Computed values

Formula; Symmetry; Theory; Result
NbO6PaSr; P-31c; r²SCAN; "Vzz at the Sr nucleus 0.53 ×10²¹ V/m²; asymmetry parameter η of the Sr EFG tensor 0.00; magnitude of e²qQ/h at the Sr site 3.94 MHz; max. NQR freq. (Sr) 0.657 MHz; Vzz at the Pa nucleus 47.9 ×10²¹ V/m²; asymmetry parameter η of the Pa EFG tensor 0.00"
ordered MgGe0.5Si0.5N2; Pmn21; DD-r2SCANH with spin-orbit coupling; bandgap difference (lowest direct − fundamental, DD-r2SCANH) 0.00 eV